Task: estimate the DFT (r2SCAN) result for 12R-Cs2NaAlF6.
Answer: modulus of rigidity 21 GPa and Young's modulus E 54 GPa

Q: What does r2SCAN+rVV10 give for MgNi2Bi (P4/mmm)?
A: The total magnetic moment per atom is 0.00 Bohr magnetons per atom.

Q: What does r2SCAN+rVV10 give for Cs2Ac2PaSe6 (C2/m)?
A: The site-projected magnetic moment of Pa is 0.97 Bohr magnetons.

Q: What does r2SCAN+U give for Li2CaMnCl6 (R3)?
A: The hole effective mass in the ab plane is 10 m0 and the hole effective mass along [001] is 8.5 m0.